Calculated properties

[PET-OMat-S (machine-learned potential)] tetragonal Fe1 Pd1 Pt2 (P4/mmm, no. 123): stiffness matrix element C44 = 97.06 GPa, νH = 0.321, polycrystalline P-wave velocity = 4.274 km s⁻¹, vt (polycrystal) = 2.195 km s⁻¹, Debye temperature from elastic constants = 298.1 K